KLiAgF6 (C2) by DFT (r2SCAN) => net magnetization 0.083 T
SrYO(BO₃) (Pnma, orthorhombic) by DFT (r2SCAN) => bulk modulus K 102 GPa
RbNaPdSb₂ (Cmcm, orthorhombic) by r2SCAN+rVV10 => mean imaginary part of the interband dielectric function from 800 to 2500 nm 15
TiFe (Cmmm, orthorhombic), constrained to the MnFe lattice by MACE-MPA-0 (machine-learned potential) => lowest optical-branch frequency at the BZ center (negative for an imaginary mode) 112.9 1/cm
Hf₂V₂C₃(201) surface (C2/m, monoclinic) by DFT (r2SCAN) => surface energy 2.45 J/m²
BiZn₂ScO₆ (R3, rhombohedral) by DFT (r2SCAN) => highest linear electro-optical (Pockels) coefficient 5.79 pm/V, (n³r)_max 66.6 pm/V, max. EO figure of merit n³r/εr (εr parallel to the field) 2.97 pm/V
RbYMnWO₆ (P2₁, monoclinic) by DFT (r2SCAN) => theoretical density 6.00 g/cm³, energy relative to competing phases 31 meV per atom, cohesion energy 5.98 eV atom⁻¹
LiTaOsSn (F-43m) by PET-OMat-S (machine-learned potential) (remark: without LO-TO splitting) => ω_max(Γ) 396 1/cm